Calculated properties

At the r²SCAN level, NbMnPd4 (C2/m) shows an E above hull of 73 meV per atom, a cohesive energy (E_coh) of 4.75 eV per atom, a DOS at EF of 0.52 per eV per atom, a Sommerfeld constant without mass enhancement of 7.44 mJ/(mol K²) and a D_calc of 10.42 g/cm^3.
According to r²SCAN, Hf6Ru5Rh (Immm) has an E above hull of 17 meV per atom, a cohesive energy (E_coh) of 7.12 eV per atom, a DOS at EF of 0.37 per eV per atom, a Sommerfeld constant without mass enhancement of 10.4 mJ/(mol K²), a D_calc of 13.75 g/cm^3 and a heat of formation with spin-orbit effects included of -0.871 eV per atom.
At the r²SCAN level, CaFeAl₄ (Pmma) shows an E above hull of 49 meV per atom, a cohesive energy (E_coh) of 3.78 eV per atom, a DOS at EF of 0.29 per eV per atom, a Sommerfeld constant without mass enhancement of 4.14 mJ/(mol K²) and a D_calc of 3.17 g/cm^3.
According to r²SCAN, MgNiSi (P4/nmm) has an E above hull of 45 meV per atom, a cohesive energy (E_coh) of 4.06 eV per atom, a DOS at EF of 0.49 per eV per atom, a Sommerfeld constant without mass enhancement of 3.48 mJ/(mol K²) and a D_calc of 4.13 g/cm^3.
According to r²SCAN, RbLiAmO₃ (Cmcm) has an E above hull of 0.0 meV per atom, a cohesive energy (E_coh) of 4.61 eV per atom, a DOS at EF of 0.27 per eV per atom, a Sommerfeld constant without mass enhancement of 3.78 mJ/(mol K²), a D_calc of 6.65 g/cm^3 and a heat of formation with spin-orbit effects included of -2.488 eV per atom.
At the r²SCAN level, Ca₂ZrIr₃ (P6₃/mmc) shows an E above hull of 0.0 meV per atom, a cohesive energy (E_coh) of 5.85 eV per atom, a DOS at EF of 0.81 per eV per atom, a Sommerfeld constant without mass enhancement of 11.40 mJ/(mol K²), a D_calc of 10.69 g/cm^3 and a heat of formation with spin-orbit effects included of -0.634 eV per atom.
At the r²SCAN level, rocksalt VC (Fm3̄m) shows an E above hull of 72 meV per atom, a cohesive energy (E_coh) of 6.68 eV per atom, a DOS at EF of 0.54 per eV per atom, a Sommerfeld constant without mass enhancement of 2.52 mJ/(mol K²) and a D_calc of 5.87 g/cm^3. When it is measured, the cohesive energy is 6.9 eV per atom (cubic, atomization energy from thermochemical data at 298 K), the Sommerfeld coefficient is 3.14 mJ/(mol K²) (nearly stoichiometric composition) and the density is 5700 kg/m³.
At the r²SCAN level, Dy₄Ir₇Ge₆ (Im3̄m) (remark: 4f levels left out) shows an E above hull of 0.0 meV per atom, a DOS at EF of 0.30 per eV per atom, a Sommerfeld constant without mass enhancement of 11.9 mJ/(mol K²), a D_calc of 13.89 g/cm^3 and a heat of formation with spin-orbit effects included of -0.955 eV per atom.
At the r2SCAN+U level, CaMn₂SbO₄ (C2/c) shows an E above hull of 288 meV per atom, a DOS at EF of 0.05 per eV per atom, a Sommerfeld constant without mass enhancement of 1.04 mJ/(mol K²), a D_calc of 5.20 g/cm^3 and a heat of formation with spin-orbit effects included of -1.870 eV per atom.
According to r²SCAN, Sr₂Pt₃Ge (R3̄m) has an E above hull of 97 meV per atom, a cohesive energy (E_coh) of 4.96 eV per atom, a DOS at EF of 0.50 per eV per atom, a Sommerfeld constant without mass enhancement of 7.08 mJ/(mol K²), a D_calc of 11.54 g/cm^3 and a heat of formation with spin-orbit effects included of -0.841 eV per atom.
According to r²SCAN, Sc₄CuAl₃ (P4/mmm) has an E above hull of 27 meV per atom, a cohesive energy (E_coh) of 4.27 eV per atom, a DOS at EF of 0.58 per eV per atom, a Sommerfeld constant without mass enhancement of 11.04 mJ/(mol K²) and a D_calc of 3.59 g/cm^3.
According to r²SCAN, Mg4ZnIn7 (P-3m1) has an E above hull of 62 meV per atom, a cohesive energy (E_coh) of 2.14 eV per atom, a DOS at EF of 0.34 per eV per atom, a Sommerfeld constant without mass enhancement of 9.6 mJ/(mol K²) and a D_calc of 5.76 g/cm^3.
At the r²SCAN level, Sr₂PtAu₃In₄ (P4̄m2) shows an E above hull of 41 meV per atom, a cohesive energy (E_coh) of 3.56 eV per atom, a DOS at EF of 0.46 per eV per atom, a Sommerfeld constant without mass enhancement of 10.9 mJ/(mol K²), a D_calc of 9.56 g/cm^3 and a heat of formation with spin-orbit effects included of -0.651 eV per atom.
According to r²SCAN, CeNiRhAs₂ (P4/nmm) has an E above hull of 43 meV per atom, a cohesive energy (E_coh) of 4.90 eV per atom, a DOS at EF of 0.68 per eV per atom, a Sommerfeld constant without mass enhancement of 8.00 mJ/(mol K²) and a D_calc of 8.53 g/cm^3.
According to r²SCAN, Ba7Pd4Pt (Cm) has an E above hull of 44 meV per atom, a cohesive energy (E_coh) of 3.57 eV per atom, a DOS at EF of 0.51 per eV per atom, a Sommerfeld constant without mass enhancement of 14.3 mJ/(mol K²), a D_calc of 5.97 g/cm^3 and a heat of formation with spin-orbit effects included of -0.528 eV per atom.
At the r²SCAN level, MgRhPtSn (I-4m2) shows an E above hull of 59 meV per atom, a cohesive energy (E_coh) of 4.68 eV per atom, a DOS at EF of 0.26 per eV per atom, a Sommerfeld constant without mass enhancement of 2.44 mJ/(mol K²), a D_calc of 11.37 g/cm^3 and a heat of formation with spin-orbit effects included of -0.635 eV per atom.
At the r²SCAN level, Mg₂Ga (Cmcm) shows an E above hull of 74 meV per atom, a cohesive energy (E_coh) of 2.17 eV per atom, a DOS at EF of 0.34 per eV per atom, a Sommerfeld constant without mass enhancement of 2.40 mJ/(mol K²) and a D_calc of 3.33 g/cm^3. In experiments on Mg2Ga (P-62c), the density is 3.25 g/cm³ (single crystal, X-ray density).
According to r²SCAN, ordered CaZr₀.₅Ti₀.₅As₂ (P2/m) has an E above hull of 13 meV per atom, a cohesive energy (E_coh) of 4.54 eV per atom, a DOS at EF of 0.17 per eV per atom, a Sommerfeld constant without mass enhancement of 1.56 mJ/(mol K²) and a D_calc of 4.86 g/cm^3.
According to r²SCAN, La₄Pt₆O₁₉ (I23) has an E above hull of 0.0 meV per atom, a cohesive energy (E_coh) of 5.36 eV per atom, a DOS at EF of 0.33 per eV per atom, a Sommerfeld constant without mass enhancement of 22.3 mJ/(mol K²), a D_calc of 9.05 g/cm^3 and a heat of formation with spin-orbit effects included of -1.798 eV per atom.
At the r²SCAN level, UTcC₂ (Pnma) shows an E above hull of 0.0 meV per atom, a cohesive energy (E_coh) of 7.01 eV per atom, a DOS at EF of 0.50 per eV per atom, a Sommerfeld constant without mass enhancement of 4.68 mJ/(mol K²), a D_calc of 12.13 g/cm^3 and a heat of formation with spin-orbit effects included of -0.313 eV per atom.
At the r²SCAN level, Sr₂PtCu₃Ge₄ (P4̄m2) shows an E above hull of 45 meV per atom, a cohesive energy (E_coh) of 4.12 eV per atom, a DOS at EF of 0.44 per eV per atom, a Sommerfeld constant without mass enhancement of 10.4 mJ/(mol K²), a D_calc of 7.54 g/cm^3 and a heat of formation with spin-orbit effects included of -0.469 eV per atom.
At the r2SCAN+rVV10 level, Ba₆SbI₃Br₂ (C2/m) shows an E above hull of 36 meV per atom, a cohesive energy (E_coh) of 3.67 eV per atom, a DOS at EF of 0.53 per eV per atom, a Sommerfeld constant without mass enhancement of 15.0 mJ/(mol K²), a D_calc of 5.14 g/cm^3 and a heat of formation with spin-orbit effects included of -1.703 eV per atom.
According to r2SCAN+rVV10, Ce4PAt5 (C2/m) has an E above hull of 0.0 meV per atom, a DOS at EF of 0.34 per eV per atom, a Sommerfeld constant without mass enhancement of 8.0 mJ/(mol K²) and a D_calc of 7.21 g/cm^3.
According to r²SCAN, ZrTaMnFe (F4̄3m) has an E above hull of 147 meV per atom, a cohesive energy (E_coh) of 5.38 eV per atom, a DOS at EF of 0.35 per eV per atom, a Sommerfeld constant without mass enhancement of 3.36 mJ/(mol K²), a D_calc of 10.65 g/cm^3 and a heat of formation with spin-orbit effects included of -0.001 eV per atom.
At the r²SCAN level, TaPd₉Zn₂ (P4/mmm) shows an E above hull of 36 meV per atom, a cohesive energy (E_coh) of 4.40 eV per atom, a DOS at EF of 0.66 per eV per atom, a Sommerfeld constant without mass enhancement of 18.8 mJ/(mol K²), a D_calc of 11.88 g/cm^3 and a heat of formation with spin-orbit effects included of -0.416 eV per atom.
According to r²SCAN, ZrNi5B2 (Immm) has an E above hull of 24 meV per atom, a cohesive energy (E_coh) of 5.63 eV per atom, a DOS at EF of 0.39 per eV per atom, a Sommerfeld constant without mass enhancement of 7.28 mJ/(mol K²) and a D_calc of 8.08 g/cm^3.
According to r²SCAN, Ca₈LaPd₆ (R3̄) has an E above hull of 46 meV per atom, a cohesive energy (E_coh) of 3.60 eV per atom, a DOS at EF of 0.34 per eV per atom, a Sommerfeld constant without mass enhancement of 12.2 mJ/(mol K²) and a D_calc of 4.61 g/cm^3.
At the r²SCAN level, Pd₈Ga₂Sb (C2/m) shows an E above hull of 26 meV per atom, a cohesive energy (E_coh) of 4.22 eV per atom, a DOS at EF of 0.38 per eV per atom, a Sommerfeld constant without mass enhancement of 9.9 mJ/(mol K²), a D_calc of 10.83 g/cm^3 and a heat of formation with spin-orbit effects included of -0.487 eV per atom.
According to r²SCAN, Y2Pt3Cu (P63/mmc) has an E above hull of 24 meV per atom, a cohesive energy (E_coh) of 5.90 eV per atom, a DOS at EF of 0.39 per eV per atom, a Sommerfeld constant without mass enhancement of 5.52 mJ/(mol K²), a D_calc of 12.66 g/cm^3 and a heat of formation with spin-orbit effects included of -1.021 eV per atom.
According to r²SCAN, Y₄RhIr₂ (R3̄m) has an E above hull of 0.0 meV per atom, a cohesive energy (E_coh) of 6.04 eV per atom, a DOS at EF of 0.43 per eV per atom, a Sommerfeld constant without mass enhancement of 7.07 mJ/(mol K²), a D_calc of 8.92 g/cm^3 and a heat of formation with spin-orbit effects included of -0.853 eV per atom.
At the r²SCAN level, Y3Pd2Zn (P4/mmm) shows an E above hull of 20 meV per atom, a cohesive energy (E_coh) of 4.39 eV per atom, a DOS at EF of 0.62 per eV per atom, a Sommerfeld constant without mass enhancement of 8.70 mJ/(mol K²) and a D_calc of 6.93 g/cm^3.
According to r2SCAN+rVV10, Sr₂RhAl (R3m) has an E above hull of 143 meV per atom, a cohesive energy (E_coh) of 3.80 eV per atom, a DOS at EF of 0.66 per eV per atom, a Sommerfeld constant without mass enhancement of 6.28 mJ/(mol K²) and a D_calc of 3.87 g/cm^3.